Computed values

At the HSEsol level, Cu2MgSe2 (P-3m1, no. 164) shows a unit cell volume of 87.15 Å³ and a number of formula units Z of 1.
At the MACE-MPA-0 (machine-learned potential) level, thortveitite-type indium germanate shows a cell volume of 296.5 Å³ and a number of atoms in the cell of 22.
At the PET-OMat-S (machine-learned potential) level, Ge2Si (Cmcm, no. 63) shows a conventional cell volume of 541.1 Å³ and a number of formula units Z of 8.
At the PET-OMat-S (machine-learned potential) level, Nb3VNi4 (I4mm) shows a volume of the unit cell of 225.2 Å³ and a number of formula units Z of 2.
According to PET-OMAD-S (machine-learned potential), RuGe (Pnma) has a cell volume of 115.4 Å³ and a number of atoms in the cell of 8.
At the DFT-r2SCAN level, Ti2PbO (Cmcm, no. 63) shows a unit cell volume of 273.4 Å³, a number of atoms in the cell of 16 and a volume per atom of 17.09 Å³.
At the DFT (LDA) level, Ga4AlBP6 (P3m1, no. 156) shows a volume of the conventional unit cell (12 atoms) of 223.7 Å³.
According to DFT-PBEsol, CrNbCSi (R3m) has a cell volume V (hexagonal axes, 12 atoms) of 146.3 Å³.
According to rev-vdW-DF2, Zr2N2BrI (Pmm2, no. 25) has a cell volume of 137.7 Å³ and a number of formula units Z of 1.
According to DFT-PBE, GaAlO3 (Cm, no. 8) has a unit cell volume of 206.4 Å³, a number of formula units Z of 4 and a volume per atom of 10.32 Å³.
At the DFT-r2SCAN level, Y2Sc4Al3N3 (C2/c, no. 15) shows a conventional cell volume of 806.9 Å³ and a number of formula units Z of 4.
According to revPBE, Ba2TiPbO6 (P4/mmm, no. 123) has a cell volume (Z = 1) of 152.1 Å³.
According to GAM, Mo2Ru3Ni (P-6m2, no. 187) has a unit cell volume of 84.59 Å³ and a number of atoms in the cell of 6.
According to PET-OMAD-S (machine-learned potential), LaAgCdSb2 (P3m1) has a cell volume of 137.6 Å³ and a number of formula units Z of 1.
At the r²SCAN+rVV10 level, Ge2P2S6 (R-3, no. 148) shows a cell volume (hexagonal axes, Z = 3) of 665.1 Å³ and a volume per atom of 22.17 Å³.
At the DFT-PBEsol level, MgZnGe2O6 (R3, no. 146) shows a unit cell volume (hexagonal axes) of 287.2 Å³, a number of atoms in the cell of 30 and a volume per atom of 9.573 Å³.
According to DFT-PBEsol, Ga4NAs2P (R3m, no. 160) has a cell volume (hexagonal axes) of 458.9 Å³ and a number of atoms in the cell of 24.
At the DFT-r2SCAN level, Fe2Be15Al2 (R-3m) shows a volume of the conventional unit cell (hexagonal axes) of 490.8 Å³ and a number of formula units Z of 3.
At the mBEEF level, Mg3IrGa3Ge2 (P-62m, no. 189) shows a volume of the conventional unit cell of 155.4 Å³, a number of atoms in the cell of 9 and a volume per atom of 17.27 Å³.
According to r²SCAN+rVV10, InGeAsSe (P-3m1, no. 164) has a unit cell volume of 213.5 Å³ and a number of atoms in the cell of 8.
According to DFT-r2SCAN, La2Pt3Ge5 (Ibam, no. 72) has a unit-cell volume (Z = 4) of 784.8 Å³.
At the DFT (LDA) level, hcp zinc shows a unit cell volume of 26.68 Å³ and a number of atoms in the cell of 2.
According to DFT-r2SCAN, CsC6 (P63/mmc) has a volume of the unit cell of 190.1 Å³ and a number of atoms in the cell of 14.
At the PET-OMat-S (machine-learned potential) level, V2Cu (P-3m1, no. 164) shows a unit cell volume (6 atoms) of 78.16 Å³.